Simulation summary

With r2SCAN meta-GGA, we obtain for Ca2Au9Zn3 (space group C222) a plasma energy of 5.17 eV, a v_F,rms of 8.76 ×10⁵ m/s, a ρ_0λ product of 17.1 ×10⁻¹⁶ Ω m², a minimum unscreened plasma frequency of 5.06 eV, a max. plasma freq. of 5.31 eV and a ρλ product along the best axis of 16.1 ×10⁻¹⁶ Ω m². Calculations on cubic Ba₂CaAsO₆ (space group No. 225) with r2SCAN meta-GGA (remark: metallic, and in good metals electrons carry most of the heat) yield a Pugh's ratio B/G of 1.92, a longitudinal speed of sound of 5.98 km s⁻¹, a sound velocity v_T (shear mode) of 3.32 km s⁻¹, an average elastic wave velocity v_m of 3.70 km s⁻¹, a Debye temperature θ_D of 456 K and a minimum lattice thermal conductivity κ_min of 1.2 W/m-K.